Calculated properties

## Y3RuGa3Sn2 [P-62m]
r2SCAN meta-GGA results
occupation n_4p per Ga atom: 2.1
occupied Ga 4p band center relative to the Fermi level: -3.15 eV
occupation n_5s per Sn atom: 1.3
occupied Sn 5s band center relative to the Fermi level: -7.74 eV
occupation n_5p per Sn atom: 3.0
occupied Sn 5p band center relative to the Fermi level: -2.48 eV

## In3GaP3Sb [Pmm2]
MS0 results
remark: doubtful: it includes the strain energy of another functional's geometry
formation energy per atom: -0.19 eV/atom

## MgZn7O8 [Cm]
r2SCAN meta-GGA results
switching energy barrier ΔE (upper limit): 168 meV/atom
upper bound on the polar well depth: 168 meV/atom
upper bound on the ideal switching field: 106 MV/cm
excess energy of the non-polar reference phase over the polar crystal: 168 meV/atom

## Ag2TiTe3O12 [C2/m]
r2SCAN meta-GGA results
average Ag Bader charge: 0.75 e
average Ti Bader charge: 2.41 e
average Te Bader charge: 3.51 e
average O Bader charge: -1.20 e

## potassium trivanadate [P2_1/m]
r2SCAN meta-GGA results
dimensionless Fröhlich coupling strength for electrons: 6.03
Frohlich coupling strength for holes: 8.00
average longitudinal optical (LO) phonon energy: 56 meV

## La3Y2ScTe6 [C2/m]
r2SCAN+rVV10 results
bulk modulus B0: 64 GPa

## beta-Tl2UO2(TeO3)2
r2SCAN+rVV10 results
formation energy per atom: -1.77 eV/atom

## PtAu2Zn8 [C2/m]
r2SCAN meta-GGA results
real dielectric function ε1(633 nm): -15
ε2 at 633 nm: 14

## V4SiSe4S4 [F-43m]
r2SCAN meta-GGA results
F_vib(50 K): 42 meV/atom
F_vib(100 K): 40 meV/atom
F_vib(200 K): 26 meV/atom
F_vib(298 K): 2 meV/atom
F_vib(600 K): -111 meV/atom
F_vib(1000 K): -319 meV/atom

## Ge4Te9 [Pca2_1]
r2SCAN+rVV10 results
normalized first moment of the occupied Te 5p projected density of states about the VBM: -2.24 eV

## In2HfI6 [R-3]
r2SCAN+rVV10 shifted to the HSE06 gap results
calculated energy difference ΔE (absorption onset minus band gap): 0.09 eV
photon energy hν at the 10 per micron onset of direct absorption: 2.60 eV
direct absorption coefficient at 589 nm: 0.00 per μm
ideal solar cell efficiency η (thickness L = 0.5 μm, direct absorption): 10.8 %

## In3BP3As [Amm2]
HSE06 hybrid DFT results
calculated band-gap energy: 0.74 eV